DFT results

- TiBa2Se2S2 (I4/mmm, #139), holes: HSE06 with spin–orbit coupling (PF/τ)_max (300 K) 10 ×10¹⁰ W/(m K² s), (PF/τ)_max (600 K) 30 ×10¹⁰ W/(m K² s), (PF/τ)_max (900 K) 46 ×10¹⁰ W/(m K² s)
- CuYBaSeS2 (Cmcm, #63), holes: r2SCAN with spin–orbit coupling (PF/τ)_max (300 K) 8.7 ×10¹⁰ W/(m K² s), (PF/τ)_max (600 K) 21 ×10¹⁰ W/(m K² s), (PF/τ)_max (900 K) 29 ×10¹⁰ W/(m K² s)
- tetragonal WO3 (P4/ncc), holes: r2SCAN with spin–orbit coupling (remark: The undoped crystal's own electrons and holes change the coefficient by 10 μV/K or more up to 10¹⁸ per cm³ at 900 K, and the second set's often at heavier doping and lower temperature too. Those values hang on the gap, and on giving electrons and holes the same relaxation time. r2SCAN usually makes a gap too narrow. HSE06 gives these bands a gap of 2.33 eV) (PF/τ)_max (300 K) 45 ×10¹⁰ W/(m K² s), (PF/τ)_max (600 K) 75 ×10¹⁰ W/(m K² s), (PF/τ)_max (900 K) 90 ×10¹⁰ W/(m K² s)
- strontium lead oxide Sr2PbO4 (Pbam, #55), n-type conduction: r2SCAN with spin–orbit coupling (PF/τ)_max (300 K) 2.6 ×10¹⁰ W/(m K² s), (PF/τ)_max (600 K) 7.2 ×10¹⁰ W/(m K² s), (PF/τ)_max (900 K) 13 ×10¹⁰ W/(m K² s)
- SrBi2O4 (R-3m), electrons: r2SCAN with spin–orbit coupling (PF/τ)_max (300 K) 19 ×10¹⁰ W/(m K² s), (PF/τ)_max (600 K) 36 ×10¹⁰ W/(m K² s), (PF/τ)_max (900 K) 46 ×10¹⁰ W/(m K² s)
- titanium tin oxide Ti4SnO10 (P-1, #2), n-type conduction: HSE06 with spin–orbit coupling maximum power factor divided by relaxation time at 300 K with a Seebeck coefficient magnitude of at least 100 μV/K 7.8 ×10¹⁰ W/(m K² s)
- Ba2GeO4 (P2_1/c, #14), n-type conduction: HSE06 with spin–orbit coupling (PF/τ)_max (300 K) 2.6 ×10¹⁰ W/(m K² s), (PF/τ)_max (600 K) 7.1 ×10¹⁰ W/(m K² s), (PF/τ)_max (900 K) 13 ×10¹⁰ W/(m K² s)
- CdSe2O5 (C2/c, #15), n-type conduction: HSE06 with spin–orbit coupling (PF/τ)_max (300 K) 7.1 ×10¹⁰ W/(m K² s), (PF/τ)_max (600 K) 14 ×10¹⁰ W/(m K² s), (PF/τ)_max (900 K) 18 ×10¹⁰ W/(m K² s)
- CaAuSb (P63mc), holes: r2SCAN with spin–orbit coupling (remark: The undoped crystal's own electrons and holes change the coefficient by 10 μV/K or more up to 10²⁰ per cm³ at 300 K, up to 10²⁰ at 600 K and up to 10²⁰ at 900 K, and the second set's often at heavier doping and lower temperature too. Those values, of which some even have their sign reversed, hang on the overlap, and on giving electrons and holes the same relaxation time. r2SCAN can close a real gap) (PF/τ)_max (300 K) 2.4 ×10¹⁰ W/(m K² s), (PF/τ)_max (600 K) 5.9 ×10¹⁰ W/(m K² s), (PF/τ)_max (900 K) 11 ×10¹⁰ W/(m K² s)
- Zr3N4 (Fd-3m), electrons: r2SCAN with spin–orbit coupling (remark: The undoped crystal's own electrons and holes change the coefficient by 10 μV/K or more up to 10¹⁸ per cm³ at 900 K, and the second set's often at heavier doping and lower temperature too. Those values hang on the gap, and on giving electrons and holes the same relaxation time. r2SCAN usually makes a gap too narrow. HSE06 gives these bands a gap of 1.59 eV) (PF/τ)_max (300 K) 5.5 ×10¹⁰ W/(m K² s), (PF/τ)_max (600 K) 15 ×10¹⁰ W/(m K² s), (PF/τ)_max (900 K) 28 ×10¹⁰ W/(m K² s)
- CaTiTeO6 (P-31c), holes: HSE06 with spin–orbit coupling (remark: The holes are so heavy that they may hop rather than move in bands, which the calculation assumes) (PF/τ)_max (300 K) 18 ×10¹⁰ W/(m K² s), (PF/τ)_max (600 K) 19 ×10¹⁰ W/(m K² s), (PF/τ)_max (900 K) 18 ×10¹⁰ W/(m K² s)
- HgCu2GeSeS3 (Cm, #8), n-type conduction: HSE06 with spin–orbit coupling (PF/τ)_max (300 K) 1.4 ×10¹⁰ W/(m K² s), (PF/τ)_max (600 K) 6.3 ×10¹⁰ W/(m K² s), (PF/τ)_max (900 K) 15 ×10¹⁰ W/(m K² s)
- platinum thallium arsenide Pt5TlAs (P4/mmm, #123), n-type conduction: HSE06 with spin–orbit coupling (PF/τ)_max (300 K) 0.32 ×10¹⁰ W/(m K² s), (PF/τ)_max (600 K) 2.3 ×10¹⁰ W/(m K² s), (PF/τ)_max (900 K) 6.1 ×10¹⁰ W/(m K² s)
- TlF (Pbcm), electrons: HSE06 with spin–orbit coupling (PF/τ)_max (300 K) 11 ×10¹⁰ W/(m K² s), (PF/τ)_max (600 K) 30 ×10¹⁰ W/(m K² s), (PF/τ)_max (900 K) 53 ×10¹⁰ W/(m K² s)
- AgAsO3 (C2/m, #12), holes: HSE06 with spin–orbit coupling (PF/τ)_max (300 K) 14 ×10¹⁰ W/(m K² s), (PF/τ)_max (600 K) 30 ×10¹⁰ W/(m K² s), (PF/τ)_max (900 K) 41 ×10¹⁰ W/(m K² s)
- GeSb2Te4 (R3m, #160), holes: HSE06 with spin–orbit coupling maximum power factor divided by relaxation time at 600 K with a Seebeck coefficient magnitude of at least 100 μV/K 12 ×10¹⁰ W/(m K² s), maximum power factor divided by relaxation time at 900 K with a Seebeck coefficient magnitude of at least 100 μV/K 22 ×10¹⁰ W/(m K² s)
- GaGeS (R-3m, #166), n-type conduction: HSE06 with spin–orbit coupling maximum power factor divided by relaxation time at 300 K with a Seebeck coefficient magnitude of at least 100 μV/K 1.6 ×10¹⁰ W/(m K² s), maximum power factor divided by relaxation time at 600 K with a Seebeck coefficient magnitude of at least 100 μV/K 4.6 ×10¹⁰ W/(m K² s)
- NaGe2N3 (Cmc2_1, #36), n-type conduction: HSE06 with spin–orbit coupling (PF/τ)_max (300 K) 2.2 ×10¹⁰ W/(m K² s), (PF/τ)_max (600 K) 6.0 ×10¹⁰ W/(m K² s), (PF/τ)_max (900 K) 11 ×10¹⁰ W/(m K² s)
- KCdCO3F (P-6c2, #188), n-type conduction: r2SCAN with spin–orbit coupling (PF/τ)_max (300 K) 3.1 ×10¹⁰ W/(m K² s), (PF/τ)_max (600 K) 8.8 ×10¹⁰ W/(m K² s), (PF/τ)_max (900 K) 16 ×10¹⁰ W/(m K² s)
- SrCaZr2O6 (Cmmm), holes: HSE06 with spin–orbit coupling maximum power factor divided by relaxation time at 300 K with a Seebeck coefficient magnitude of at least 100 μV/K 17 ×10¹⁰ W/(m K² s)
- AuLa2As2O (C2/m, #12), n-type conduction: HSE06 with spin–orbit coupling (PF/τ)_max (300 K) 11 ×10¹⁰ W/(m K² s), (PF/τ)_max (600 K) 26 ×10¹⁰ W/(m K² s), (PF/τ)_max (900 K) 39 ×10¹⁰ W/(m K² s)
- Sb2Te3 (C2/m, #12), holes: HSE06 with spin–orbit coupling maximum power factor divided by relaxation time at 300 K with a Seebeck coefficient magnitude of at least 100 μV/K 7.1 ×10¹⁰ W/(m K² s)
- Ba2ZnTeO6 (Fm-3m), holes: r2SCAN with spin–orbit coupling (PF/τ)_max (300 K) 32 ×10¹⁰ W/(m K² s), (PF/τ)_max (600 K) 52 ×10¹⁰ W/(m K² s), (PF/τ)_max (900 K) 58 ×10¹⁰ W/(m K² s)
- AuNbP2O8 (C2/m, #12), n-type conduction: r2SCAN with spin–orbit coupling maximum power factor divided by relaxation time at 300 K with a Seebeck coefficient magnitude of at least 100 μV/K 6.2 ×10¹⁰ W/(m K² s)
- Ag2SiSe3 (Cc, #9), holes: HSE06 with spin–orbit coupling (PF/τ)_max (300 K) 15 ×10¹⁰ W/(m K² s), (PF/τ)_max (600 K) 21 ×10¹⁰ W/(m K² s), (PF/τ)_max (900 K) 23 ×10¹⁰ W/(m K² s)
- TlLiHPO3 (C2, #5), holes: HSE06 with spin–orbit coupling (PF/τ)_max (300 K) 22 ×10¹⁰ W/(m K² s), (PF/τ)_max (600 K) 36 ×10¹⁰ W/(m K² s), (PF/τ)_max (900 K) 42 ×10¹⁰ W/(m K² s)
- barium calcium zinc telluride BaCaZnTe3 (Cmcm, #63), holes: r2SCAN with spin–orbit coupling maximum power factor divided by relaxation time at 300 K with a Seebeck coefficient magnitude of at least 100 μV/K 4.8 ×10¹⁰ W/(m K² s)
- Ag2ZnSnS4 (I-42m), electrons: HSE06 with spin–orbit coupling (PF/τ)_max (300 K) 1.7 ×10¹⁰ W/(m K² s), (PF/τ)_max (600 K) 4.6 ×10¹⁰ W/(m K² s), (PF/τ)_max (900 K) 8.3 ×10¹⁰ W/(m K² s)
- Sr2Ca2BiSbO (I4mm), holes: HSE06 with spin–orbit coupling (PF/τ)_max (300 K) 4.4 ×10¹⁰ W/(m K² s), (PF/τ)_max (600 K) 11 ×10¹⁰ W/(m K² s), (PF/τ)_max (900 K) 19 ×10¹⁰ W/(m K² s)
- BiAsSe3 (R3m), electrons: r2SCAN with spin–orbit coupling (remark: The undoped crystal's own electrons and holes change the coefficient by 10 μV/K or more up to 10¹⁸ per cm³ at 600 K and up to 10¹⁹ at 900 K, and the second set's often at heavier doping and lower temperature too. Those values hang on the gap, and on giving electrons and holes the same relaxation time. r2SCAN usually makes a gap too narrow. HSE06 gives these bands a gap of 0.46 eV) maximum power factor divided by relaxation time at 600 K with a Seebeck coefficient magnitude of at least 100 μV/K 12 ×10¹⁰ W/(m K² s), maximum power factor divided by relaxation time at 900 K with a Seebeck coefficient magnitude of at least 100 μV/K 37 ×10¹⁰ W/(m K² s)
- In2Te3 (Cc), electrons: HSE06 with spin–orbit coupling (PF/τ)_max (300 K) 14 ×10¹⁰ W/(m K² s), (PF/τ)_max (600 K) 36 ×10¹⁰ W/(m K² s), (PF/τ)_max (900 K) 55 ×10¹⁰ W/(m K² s)
- Zn2TaN3 (Cmc21), holes: r2SCAN with spin–orbit coupling (PF/τ)_max (300 K) 10 ×10¹⁰ W/(m K² s), (PF/τ)_max (600 K) 22 ×10¹⁰ W/(m K² s), (PF/τ)_max (900 K) 32 ×10¹⁰ W/(m K² s)